r²SCAN+U and HSE06 predicts that YFeW2O8 (yttrium iron tungsten oxide) in P-1, #2 has a frequency ω of the strongest infrared-active mode of 687 cm-1, an IIR of the strongest band of 1654 km/mol, a ΣI_IR of 12499 km/mol and a max. polar LO freq. of 907 cm-1.

r²SCAN+rVV10 and r²SCAN gives BaSn2S3 (barium tin sulfide) in P21/m, #11 a frequency ω of the strongest infrared-active mode of 165 cm-1, an IIR of the strongest band of 471 km/mol, a ΣI_IR of 2999 km/mol and a max. polar LO freq. of 333 cm-1.